Crystal & Space group & Functional & Result \\
\hline
As1 Hf1 Ta1 & Pnma, #62 & DFT-r2SCAN & unit-cell volume 213.5 Å³; number of atoms in the cell 12; volume per atom 17.79 Å³ \\
Al1 C4 N1 Si4 & Pmn21, #31 & DFT-r2SCAN & unit-cell volume 207.2 Å³; number of atoms in the cell 20 \\
Al2 Mo3 Nb3 & R32, #155 & DFT-r2SCAN & unit-cell volume (hexagonal axes) 389.5 Å³; number of atoms in the cell 24 \\
K2 O2 Zn1 & I4/mmm, #139 & DFT-r2SCAN & unit-cell volume (10 atoms) 200.7 Å³ \\